DFT results

hybrid DFT (HSE06) predicts that a (110)-oriented surface of Mg2RuO4 (P4_122) (outermost layer a half-occupied layer of Mg, subsurface Mg2Ru2O6, from the bulk band edges) has a surface electron affinity of 3.90 eV. DFT (r2SCAN) predicts that KAsF6 (R-3) has an electrons per atom (filled shells, K 3p) of 6.0, a band centre from the valence band top (filled shells, K 3p) of -8.76 eV, an electrons per atom (filled shells, As 4s) of 0.6, a band centre from the valence band top (filled shells, As 4s) of -8.24 eV, an electrons per atom (filled shells, As 4p) of 0.9 and a band centre from the valence band top (filled shells, As 4p) of -4.50 eV. r2SCAN + spin-orbit coupling gives electrons in Na2C6O4Br2·4H2O (P-1) (remark: The undoped crystal's own electrons and holes change the coefficient by 10 μV/K or more up to 10¹⁸ per cm³ at 900 K, and the second set's often at heavier doping and lower temperature too. Those values hang on the gap, and on giving electrons and holes the same relaxation time. r2SCAN usually makes a gap too narrow. HSE06 gives these bands a gap of 2.34 eV; The electrons are so heavy that they may hop rather than move in bands, which the calculation assumes) a Seebeck coefficient at 600 K (doping 1e+18 per cm³) of -732 μV/K, a Seebeck coefficient at 600 K (doping 1e+19 per cm³) of -534 μV/K, a Seebeck coefficient at 600 K (doping 1e+20 per cm³) of -335 μV/K and a Seebeck coefficient at 600 K (doping 1e+21 per cm³) of -127 μV/K. DFT (r2SCAN) gives Ti2MnFePt2Ga2 (P-4m2) a mean Bader basin volume (Ti) of 9.6 Å³, a mean Bader basin volume (Mn) of 12.9 Å³, a mean Bader basin volume (Fe) of 13.1 Å³, a mean Bader basin volume (Pt) of 21.9 Å³ and a mean Bader basin volume (Ga) of 13.3 Å³. DFT (r2SCAN) gives AgNb3O8 (P2_1/c) an electron mass (at 4° from c) of 3.8 m_e, an electron mass (at 4° from the normal to the bc plane) of 5.3 m_e and an electron mass (along b) of 5.5 m_e. DFT (r2SCAN) predicts that Ca4TlPbN2 (Amm2) has a states at the Fermi level of 0.20 per eV per atom. DFT (PBEsol) gives Na3TeF (Pm-3m) (under uniaxial strain of +1.2% in the [111] direction) a lowest optical phonon at the zone centre (negative if imaginary) of 102.0 cm⁻¹, a mean electronic relative permittivity of 4.158, a long-wavelength refractive index (mean over directions) of 2.039 and a birefringence (extraordinary less ordinary index) of 0.010. r2SCAN shifted to the HSE06 gap predicts that Ca2CdIrO6 (R-3) has a calculated onset above band gap of 0.24 eV, an onset of direct absorption at 10 per μm of 2.28 eV, a direct absorption at 589 nm of 0.63 per μm and an efficiency of an ideal solar cell 0.5 μm thick by direct absorption of 18.3 %. vdW-DF-cx gives VSnS2Se2 (P-3m1) a density of states within about 0.2 eV of the Fermi level of 0.286 states/eV per atom, a spin polarisation near the Fermi level of 82.36 % and a largest spin moment on one atom of 1.217 μB. PET-OMat-S+D3(BJ) (machine-learned potential) gives PtTeSe4 (P-1) a volume of 23.5 Å³/atom. r2SCAN + spin-orbit coupling gives electrons in chalcopyrite CdSnAs2 (I-42d) (remark: The undoped crystal's own electrons and holes change the coefficient by 10 μV/K or more up to 10¹⁸ per cm³ at 600 K and up to 10¹⁹ at 900 K, and the second set's often at heavier doping and lower temperature too. Those values hang on the gap, and on giving electrons and holes the same relaxation time. r2SCAN usually makes a gap too narrow. HSE06 gives these bands a gap of 0.25 eV) a highest power factor over relaxation time (300 K) of 0.44 ×10¹⁰ W/(m K² s), a highest power factor over relaxation time (600 K) of 1.5 ×10¹⁰ W/(m K² s) and a highest power factor over relaxation time (900 K) of 3.7 ×10¹⁰ W/(m K² s). DFT (r2SCAN) gives Be26SbSe27 (F-43m) an energy of formation of -0.83 eV/atom. DFT (r2SCAN) predicts that Fe2Ni3Rh3 (Pmmm) has a resistivity times mean free path along worst axis of 11.8 ×10⁻¹⁶ Ω m² and a spin polarisation of current of 32 %. r2SCAN+rVV10 predicts that the germanium selenide monolayer/copper(100) interface (remark: the sheet didn't stay whole) has a unrelaxed work of separation of 1.33 J/m², a spacing of 2.33 Å, a work function of the contact of 4.63 eV and a change of vacuum level on adding the sheet of -0.258 eV. r2SCAN + spin-orbit coupling gives CB electrons in SiO2 (C222_1) a highest power factor over relaxation time (300 K) of 3.1 ×10¹⁰ W/(m K² s), a highest power factor over relaxation time (600 K) of 8.7 ×10¹⁰ W/(m K² s) and a highest power factor over relaxation time (900 K) of 16 ×10¹⁰ W/(m K² s). DFT (r2SCAN) gives CuAu-I ordered InGaAs2 (P-4m2) a Frohlich coupling (hole) of 0.14 and a Frohlich coupling (electron) of 0.047. r2SCAN+rVV10 shifted to the HSE06 gap predicts that Sr2CaTe3 (P-3m1) has a refractive index at long wavelengths of 2.35, an electronic permittivity of 5.54, a refractive index at 589 nm of 2.52, a birefringence at long wavelengths of 0.002, a birefringence at 589 nm of 0.003 and an onset of direct absorption at 1 per μm of 3.31 eV. r2SCAN+U and HSE06 predicts that BaV6O11 (Cmcm) has a highest polar longitudinal frequency of 740 cm-1. DFT (r2SCAN) predicts that Y3AuS6 (P-1) (600 K) has a median free path (heat carriers) of 24 nm, a median speed (heat carriers) of 2.3 km/s and a median lifetime (heat carriers) of 8.6 ps. r2SCAN+rVV10 shifted to the HSE06 gap predicts that Cs3Ca2US6 (C2/m) has a refractive index at 589 nm (perpendicular to the ab plane) of 2.13, a refractive index at 589 nm (along a) of 2.17 and a refractive index at 589 nm (along b) of 2.17. r2SCAN + spin-orbit coupling predicts that Ag2CdSiTe2Se2 (C2) (remark: The undoped crystal's own electrons and holes change the coefficient by 10 μV/K or more up to 10¹⁹ per cm³ at 900 K, and the second set's often at heavier doping and lower temperature too. Those values hang on the gap, and on giving electrons and holes the same relaxation time. r2SCAN usually makes a gap too narrow. HSE06 gives these bands a gap of 1.18 eV) has a undoped Seebeck coefficient (best conducting, 600 K) of -417 μV/K, a undoped Seebeck coefficient (best conducting, 900 K) of -276 μV/K, a undoped Seebeck coefficient (second, 600 K) of -440 μV/K, a undoped Seebeck coefficient (second, 900 K) of -295 μV/K, a undoped Seebeck coefficient (third, 600 K) of -492 μV/K and a undoped Seebeck coefficient (third, 900 K) of -335 μV/K. DFT (r2SCAN) gives La2SiO5 (C2/c) a highest polar longitudinal frequency of 1019 cm-1. r2SCAN+rVV10 predicts that AgCd2GaSe2S2 (Cm) (remark: without LO-TO splitting) has a top optical phonon of 353 cm-1. DFT (r2SCAN) gives Ti2Co2Pt2ZnAl (P-4m2) a permittivity at 633 nm (ε1) of 17 and a permittivity at 633 nm (ε2) of 22. r2SCAN+rVV10 gives InAlSb2 (R3m) a volume of 31.8 Å³/atom. DFT (r2SCAN) predicts that the 121Sb Mössbauer spectrum of Hf4C2BiSb (P-6m2) has an isomer shift against InSb (Sb) of 0.68 mm/s, a quadrupole coupling (Sb) of 6.31 mm/s, a field gradient Vzz (Sb) of -14.4 ×10²¹ V/m² and a field gradient's asymmetry (Sb) of 0.00. hybrid DFT (HSE06) gives Zr2AgNi3In2 (P-4m2) (under uniaxial strain of +3% in the [001] direction) a calculated band gap of 0.00 eV. HSE06 + spin-orbit coupling predicts that CB electrons in Sb2TeSe2 (R-3m) has a highest power factor over relaxation time (300 K) of 20 ×10¹⁰ W/(m K² s), a highest power factor over relaxation time (600 K) of 46 ×10¹⁰ W/(m K² s) and a highest power factor over relaxation time (900 K) of 75 ×10¹⁰ W/(m K² s). r2SCAN+rVV10 predicts that Mg2ZnS3 (Cc) has a density of 2.71 g/cm³, an energy above competing phases of 50 meV/atom and a cohesive energy of 3.83 eV/atom. hybrid DFT (HSE06) gives interstitial Ni diffusion in Y3Al5O12 (Ia-3d) (garnet, net charge 0) a migration barrier (in all three dimensions) of 0.70 eV. DFT (r2SCAN) predicts that Co2Sn3 (R-3c) has a magnetisation of 0.20 T and a spin polarisation at Fermi level of 10 %. r2SCAN+rVV10 predicts that the (001) surface of NaEu(C2O4)(SO3)·3H2O (P-1) (ending in C over OH, from the bulk band edges) has a surface ionization energy of 4.00 eV.